- La2AlRhO6 (P21/c): r2SCAN net moment per formula unit 0.00 μB
- U$_{3}$O$_{8}$ (Cmmm): PBEsol (remark: other calculations of this phase find no net moment) net moment per formula unit 2.00 μB
- IrFe6Ru2 (Immm): PBEsol (remark: doubtful; another spin order may be lower) net moment per formula unit 3.49 μB
- BaAl$_{4}$ (I4/mmm): PBEsol net moment per formula unit 0.00 μB
- Ca$_{4}$ZnSi$_{3}$ (Imm2): r2SCAN net moment per formula unit 0.00 μB
- Ca$_{2}$PtTl (Fm-3m): r2SCAN net moment per formula unit 0.00 μB
- gurimite (Ba$_{3}$V$_{2}$O$_{8}$): r2SCAN net moment per formula unit 0.00 μB
- K6Ir2O7 (C2/m): r2SCAN net moment per formula unit 0.00 μB
- Hf$_{2}$TiO$_{5}$ (Pnma): r2SCAN+U net moment per formula unit 0.00 μB
- Ta$_{5}$Ge (Cmmm): r2SCAN net moment per formula unit 0.00 μB
- Cs$_{3}$K(SO$_{4}$)Te (P2$_{1}$/m): HSE06 net moment per formula unit 0.00 μB
- CaTm2Se4 (P2/m): r2SCAN+rVV10 (remark: 4f moments left out) net moment per formula unit 0.00 μB